LiPdGa2 (331) (space group Fm-3m) by r2SCAN (remark: perhaps lowered by a distortion) → surface energy 0.82 J m-2
germanium(II) oxide (space group P212121) by r2SCAN → position of the strongest infrared absorption band 443 cm-1, intensity of the strongest IR band 645 km/mol, total integrated IR intensity 2053 km/mol, largest ω_LO among the polar modes 662 cm-1
Li8Sb2Po (space group Immm) by r2SCAN shifted to the HSE06 gap → calculated offset of the absorption onset above the band gap 0.55 eV, energy at which direct absorption first reaches 10 per micrometre 2.81 eV, 589 nm absorption coefficient due to k-conserving transitions 2.9 per μm, ideal solar cell efficiency η (thickness L = 0.5 μm, direct absorption) 16.6 %
CeUZn2Sb2O2 (space group P4mm) by r2SCAN → transport spin polarization P_t -6 %
Fe6Ga2N (space group P4/mmm), +0.8% biaxial strain in the (001) plane by TM → net magnetic moment μ 1.18 μB/atom
Cs3TcH8 (space group I-42m) by r2SCAN → electron effective mass for density of states calculations 2.0 m₀, conduction band effective density of states N_c at room temperature 7.3e+19 cm^-3, ΔE to next CB 0.22 eV, hole eff. mass 16 m₀, DOS effective mass m*_DOS (holes) 11 m₀, effective density of states at the valence band edge at room temperature 9e+20 cm^-3
amorphous Sb34Ge15Se51 by r2SCAN (remark: a learned potential made the glass) → static relative permittivity 22.524
PtCrHfO6 (space group P42nm) by r2SCAN with spin–orbit coupling → μ_orb of Pt (spins ∥ c) 0.000 Bohr magnetons, μ_orb of Cr (spins ∥ c) -0.056 Bohr magnetons, orbital magnetic moment of chromium with spins along the a axis -0.028 Bohr magnetons
BaScMgPt2 (space group I-4m2) by r2SCAN → real dielectric function ε_1(633 nm) -3.6, imaginary part of the dielectric function at 633 nm 13
CuMgCr4Se8 (space group F-43m), at 600 K by r2SCAN → Λ_median of heat-carrying phonons 43 nm, median group velocity v_g of the heat carriers 2.1 km s⁻¹, median lifetime of the phonons responsible for heat conduction 15 ps
Ca2Pd4GeAs3 (space group P-4m2) by r2SCAN → plasma frequency 4.36 eV, root-mean-square Fermi velocity 5.38 ×10⁵ m/s, electrical resistivity times electron MFP 14.8 ×10⁻¹⁶ Ω m², minimum unscreened plasma frequency 4.13 eV, maximum plasma frequency 4.47 eV, ρ × λ (best axis) 13.7 ×10⁻¹⁶ Ω m²
Ti3Ni (space group Pm-3n) by OFR2 → density of electronic states g(E) within roughly 0.2 eV on either side of the Fermi level 1.317 states/eV per atom
rock salt barium selenide (110), terminated by BaSe over BaSe, from the bulk band edges by r2SCAN+rVV10 → surface EA 2.29 eV; vs expt.: BaSe (cubic, Fm-3m): surface electron affinity = 0.95 eV (298 K)
Zr4V4Ni3Ru (space group Amm2) by r2SCAN → saturation magnetization 0.20 T, electron spin polarisation at ε_F -6 %
Ba2Sc2O5 (space group Pnma) by r2SCAN → calculated E_g^dir 3.17 eV
HgZn3S3Se (11-20) (space group R3m), film 9.8 angstroms in thickness by r2SCAN → valence band maximum below the vacuum level 6.03 eV
TeOCl4 (space group I4/m) by rev-vdW-DF2 → Hill shear modulus 14.26 GPa, Young's modulus (Voigt–Reuss–Hill average) 35.50 GPa, Poisson's ratio (Voigt–Reuss–Hill average) 0.245
CaMg4SnBi2 (space group P63/mmc) by HSE06 → E_f -0.48 eV atom⁻¹
cubic calcium fluoride, native fluorine interstitial (F_i) by HSE06 → zero-phonon energy for electron capture at a centre of charge 0 7.52 eV, reorganization energy for electron capture by the q = 0 defect 2.30 eV, avg. phonon energy (e⁻ capture at q = 0) 45 meV, lower bound to the Huang-Rhys S factor for electron capture at a centre in charge state 0 50.7, classical electron capture barrier for charge state 0 2.95 eV, luminescence band maximum for radiative capture of an electron by the defect with charge 0 5.21 eV
Mg2Sc3Ag (space group P4/mmm) by PBEsol → bulk modulus B 60 GPa
Zn3Mo2O9 (space group P21/m), Nb on Mo's site, site 2e at 0.83 0.25 0.28 by DD-RSH-CAM (remark: further charges may be stable) → (+/−) defect level above the top of the valence band 1.88 eV, (+/−) defect level below the bottom of the conduction band 4.65 eV
sodium disulfate (space group P-1) by r2SCAN → convex hull distance ΔE_hull 0.0 meV atom⁻¹, cohesive energy of the solid 4.29 eV atom⁻¹, density 2.64 g/cm3; vs expt.: density = 2.658 g/cm³ (298 K)
AgCm3SnS7 (space group P63) by r2SCAN → E_f -1.55 eV atom⁻¹
gadolinium pyrosilicate (space group P21/c), 300 K by r2SCAN → upper cut-off frequency enclosing 50% of the integrated spectral thermal conductivity κ(ω) 52 cm-1, upper cut-off frequency enclosing 90% of the integrated spectral thermal conductivity κ(ω) 178 cm-1
Mn2Pt9Sb (space group P4/mmm) by r2SCAN → maximum sphere-projected spin moment 4.13 Bohr magnetons
Y3Sc5N8 (space group Cm), neutral native nitrogen interstitial (N_i), 32-site supercell, all Δμ = 0 relative to the elemental phases by r2SCAN+SOC (remark: doubtful: it includes the strain energy of another functional's geometry) → defect formation energy 2.65 eV
Al2(HPO3)3 (space group P63/m), at 600 K by r2SCAN → lattice component of thermal conductivity (κ_l) 2.8 W/mK, isotope-pure lattice thermal conductivity (LTC) 2.8 W/mK, lattice thermal conductivity at a crystallite size of 100 nm 2.4 W/mK, phonon thermal diffusivity D_ph 0.98 mm²/s, constant-volume volumetric heat capacity ρc_v 2.88 MJ/(m³ K), anharmonic phonon linewidth as a percentage of phonon frequency (weighted by heat capacity) 4.4
LaIr2AlB (space group Cmcm) by r2SCAN → L* (CIELAB colour) 74, CIELAB red-green coordinate a* 1, CIE 1976 b* coordinate 1, CIELAB chroma C* 1
BaPTe3 (space group P21/c) by r2SCAN+rVV10 → bulk modulus B 26 GPa
PaNpO4 (space group R-3m) by r2SCAN shifted to the HSE06 gap → ideal solar cell efficiency η (thickness L = 0.5 μm, direct absorption) 30.2 %
Ba2IrHO3 (space group Immm) by r2SCAN → elastic shear modulus 51 GPa, modulus of elasticity 133 GPa
Ca7H12Cl2 (space group P-6) by r2SCAN → position of the strongest infrared absorption band 779 cm-1, intensity of the strongest IR band 9098 km/mol, total integrated IR intensity 35589 km/mol, largest ω_LO among the polar modes 1158 cm-1